- P63/mmc WSe2(0001) on R-3 La4Ti3O12(0001): r2SCAN+rVV10 ideal work of separation (W_sep) 0.508 J/m^2, shortest interatomic distance across the interface 3.26 Å, potential step due to the interface dipole 0.219 eV
- Fm-3m TiN(100) on P-3m1 Co2AlSi2(11-20): r2SCAN+rVV10 ideal work of separation (W_sep) 1.68 J/m^2, shortest interatomic distance across the interface 1.94 Å, Φ(TiN) − Φ(Co2AlSi2) -2.13 eV